DFT results

Task: estimate the r2SCAN+rVV10 result for Rb2(SH)Br (P21/m).
Answer: total spin moment 0.00 μB/formula unit

Task: estimate the v2-sregTM result for tetragonal CuPdNi₂Mn₂ (No. 107) (remark: another spin order may be lower).
Answer: net moment 9.19 μB/formula unit

Q: What does HSE06+D3 give for CrF2 (P21/c) (remark: D3 may have made this false; in its own antiferromagnetic order)?
A: The net moment is 0.00 μB per formula unit.

Task: estimate the r2SCAN+U result for Cr3O4 (P-1).
Answer: total spin moment 0.00 μB per formula unit

Q: What does r2SCAN+rVV10 give for cubic CeKRbTeO₆ (No. 216)?
A: The total spin moment is 0.00 μB per formula unit.

Task: estimate the r²SCAN result for cubic InNiCoMn (No. 216).
Answer: total spin moment per formula unit 5.25 μB

Q: What does MGGAC give for monoclinic MnBaAs₂O₈ (No. 12) (remark: other calculations of this phase find no net moment)?
A: The magnetic moment is 3.00 μB/formula unit.

Q: What does PBEsol give for monoclinic V₅TaC₆ (No. 12)?
A: The total spin moment is 0.00 μB per formula unit.

Task: estimate the r2SCAN+rVV10 result for monoclinic Bi₃Pt₂Sb (No. 6).
Answer: total magnetic moment 0.00 μB/formula unit

Q: What does r²SCAN give for Ba2MnO3 (C2/c)?
A: The magnetic moment is 0.00 μB per formula unit.

Task: estimate the PBE result for monoclinic AlPO₄ (aluminum phosphate) (No. 9).
Answer: net moment per formula unit 0.00 μB

Task: estimate the r2SCAN+rVV10 result for monoclinic Ti₂CsICl₄ (No. 12).
Answer: total magnetic moment per formula unit 0.00 μB

Task: estimate the r²SCAN result for CuSnO2 (I4mm) (remark: doubtful; another spin order may be lower).
Answer: total magnetic moment per formula unit 0.96 μB

Q: What does rev-vdW-DF2 give for rhombohedral BiYSeS₂ (No. 160)?
A: The magnetic moment per formula unit is 0.00 μB.

Task: estimate the r²SCAN result for tetragonal Fe₃Mn₂Ge (No. 141).
Answer: total spin moment 14.41 μB per formula unit

Q: What does r²SCAN give for tetragonal SnIrZr₂ (No. 123)?
A: The magnetic moment is 0.00 μB per formula unit.

Task: estimate the PBE result for K2NaCrF6 (Fm-3m).
Answer: magnetic moment 0.00 μB/formula unit

Task: estimate the PBEsol result for Co3Sc2F15 (C2/m).
Answer: net magnetic moment per formula unit 2.13 μB

Task: estimate the r²SCAN result for cubic SnInIr (No. 216).
Answer: net magnetic moment per formula unit 0.00 μB

Q: What does r2SCAN+rVV10 give for trigonal CoNiMgCuSe₄ (No. 156)?
A: The net magnetic moment is 2.54 μB per formula unit.

Task: estimate the PBEsol result for monoclinic MnTi₂Se₃S₃ (No. 8) (remark: another spin order may be lower).
Answer: magnetic moment 2.84 μB/formula unit

Task: estimate the r2SCAN+rVV10 result for triclinic VTaCsS₅ (No. 2).
Answer: total magnetic moment per formula unit 0.00 μB

Task: estimate the r²SCAN result for rhombohedral LiVO₃ (lithium metavanadate) (No. 148).
Answer: net moment per formula unit 0.00 μB

Task: estimate the PBE result for cubic BeTlF₃ (No. 221).
Answer: magnetic moment 0.00 μB/formula unit

Q: What does PBE give for B2 AgLa?
A: The magnetic moment is 0.00 μB per formula unit.

Q: What does r2SCAN+rVV10 give for rhombohedral Be₃ScAs₃ (No. 148)?
A: The magnetic moment is 0.00 μB per formula unit.

Task: estimate the r²SCAN result for tetragonal ReZr₂CN (No. 129).
Answer: total magnetic moment 0.00 μB/formula unit

Q: What does HSE06 give for tetragonal V₂BiYO₈ (No. 119)?
A: The net magnetic moment is 0.00 μB/formula unit.

Q: What does HSEsol give for triclinic Ti₅Cr₄GeO₁₈ (No. 1) (remark: the magnetic order is undecided)?
A: The magnetic moment per formula unit is 6.00 μB.

Task: estimate the r²SCAN result for rhombohedral Ho₂S₃ (holmium(III) sulfide) (No. 167) (remark: 4f moments left out).
Answer: net magnetic moment per formula unit 0.00 μB

Q: What does PBE give for orthorhombic TiCr₂N₃ (No. 71)?
A: The total spin moment per formula unit is 0.00 μB.

Task: estimate the PBE result for tetragonal MnGa₂Se₄ (manganese gallium selenide) (No. 82).
Answer: magnetic moment per formula unit 0.00 μB